{"formula": "cubic BaF2", "sg": "Fm-3m", "xc": "PET-MAD-S 1.6+D3(BJ) (machine-learned potential)", "unit cell volume [Å³]": 235.2, "number of formula units Z": 4, "volume per atom [Å³]": 19.60}
{"formula": "Mn6O5F7", "sg": "P1, triclinic", "xc": "r²SCAN+U", "unit cell volume [Å³]": 201.2, "number of formula units Z": 1, "volume per atom [Å³]": 11.18}
{"formula": "AgPd2CoSc4", "sg": "R-3m, rhombohedral", "xc": "DFT (r2SCAN)", "unit cell volume (hexagonal axes, Z = 3) [Å³]": 428.9, "volume per atom [Å³]": 17.87}
{"formula": "strontium orthovanadate", "sg": "C2/m, monoclinic", "xc": "DFT (r2SCAN)", "unit cell volume (Z = 2) [Å³]": 367.5, "volume per atom [Å³]": 14.13}
{"formula": "CoPt3SiGe3", "sg": "Pm, monoclinic", "xc": "DFT (r2SCAN)", "unit cell volume [Å³]": 121.0, "number of atoms in the cell": 8}
{"formula": "PbSrSe2", "sg": "P4/mmm, tetragonal", "xc": "r²SCAN+rVV10", "unit cell volume (Z = 1) [Å³]": 118.7}
{"formula": "Nd2MgZrO6", "sg": "P21/c", "xc": "DFT (r2SCAN)", "unit cell volume (20 atoms) [Å³]": 257.6, "volume per atom [Å³]": 12.88}
{"formula": "HfSr2S4", "sg": "Pbam, orthorhombic", "xc": "r²SCAN+rVV10", "unit cell volume (Z = 2) [Å³]": 344.8}
{"formula": "grattarolaite (Fe3PO7)", "sg": "R3m, rhombohedral", "xc": "PET-OMat-S (machine-learned potential)", "remark": "not the ground state", "unit cell volume (hexagonal axes) [Å³]": 400.6, "number of atoms in the cell": 33}
{"formula": "HfSbPS6", "sg": "P-1, triclinic", "xc": "r²SCAN+rVV10", "unit cell volume (Z = 8) [Å³]": 1810}
{"formula": "HfRb2Ge3O9", "sg": "P63/m, hexagonal", "xc": "DFT (r2SCAN)", "unit cell volume [Å³]": 476.7, "number of atoms in the cell": 30, "volume per atom [Å³]": 15.89}
{"formula": "La2NI3", "sg": "C2/m, monoclinic", "xc": "r²SCAN+rVV10", "unit cell volume (Z = 4) [Å³]": 810.5, "volume per atom [Å³]": 33.77}
{"formula": "SnNi4Ge3", "sg": "Imm2, orthorhombic", "xc": "DFT (r2SCAN)", "unit cell volume [Å³]": 231.8, "number of formula units Z": 2, "volume per atom [Å³]": 14.49}
{"formula": "Sn2S3Se", "sg": "C2/m, monoclinic", "xc": "r²SCAN+D3(BJ)", "unit cell volume [Å³]": 573.9, "number of formula units Z": 4, "volume per atom [Å³]": 23.91}
{"formula": "fcc copper", "xc": "PBEsol, at 300 K with vibrations, on the crystal relaxed again in that", "unit cell volume (4 atoms) [Å³]": 45.92}
{"formula": "RhCo2CuAl4", "sg": "R-3m", "xc": "DFT (PBEsol)", "unit cell volume (hexagonal axes, 24 atoms) [Å³]": 292.5}
{"formula": "RuCoP2", "sg": "P21, monoclinic", "xc": "DFT (r2SCAN)", "unit cell volume [Å³]": 200.2, "number of formula units Z": 4}
{"formula": "Ti3C2Ta", "sg": "P63/mmc, hexagonal", "xc": "SCAN+rVV10", "unit cell volume [Å³]": 153.8, "number of formula units Z": 2, "volume per atom [Å³]": 12.82}
{"formula": "SnGa3LaS7", "sg": "P21/c, monoclinic", "xc": "DFT (r2SCAN)", "unit cell volume (48 atoms) [Å³]": 1161, "volume per atom [Å³]": 24.18}
{"formula": "ordered Si0.5Ge0.5", "sg": "R-3m, rhombohedral", "xc": "GFN1-xTB (tight binding)", "unit cell volume (hexagonal axes, 12 atoms) [Å³]": 276.4}
{"formula": "Sn3PI3", "sg": "R3m, rhombohedral", "xc": "r²SCAN+rVV10", "unit cell volume (hexagonal axes, Z = 3) [Å³]": 767.8}
{"formula": "MoW2TaN4", "sg": "Amm2, orthorhombic", "xc": "PET-OMat-S (machine-learned potential)", "unit cell volume (16 atoms) [Å³]": 167.7, "volume per atom [Å³]": 10.48}
{"formula": "CoVWN4", "sg": "P3m1", "xc": "DFT (r2SCAN)", "unit cell volume (Z = 11) [Å³]": 780.8, "volume per atom [Å³]": 10.14}
{"formula": "C4H9NO2S", "sg": "P-1, triclinic", "xc": "HSE06+D3", "unit cell volume [Å³]": 293.9, "number of formula units Z": 2}